{"compound": "GePt2Y", "space_group": "No. 62", "method": "DFT (r2SCAN)", "states at Fermi level with spin-orbit coupling [per eV per atom]": 0.32}
{"compound": "Ag3FrP2Rb2", "space_group": "No. 166", "method": "r²SCAN+rVV10", "hole mass (in the ab plane) [m_e]": 0.84, "hole mass (along c) [m_e]": 1.1}